According to DFT (LDA), MgCdS2 in P-4m2 has a unit cell volume (8 atoms) of 182.4 Å³ and a volume per atom of 22.80 Å³.